Crystal & Space group & Theory & Plasma frequency along a [eV] & Plasma frequency along b [eV] & Plasma frequency along c [eV] & Highest plasma frequency of any direction [eV] \\
\hline
tetragonal Sc3Ir2 & I4/mmm & r²SCAN+rVV10 & 2.61 & 2.61 & 4.99 & 4.99 \\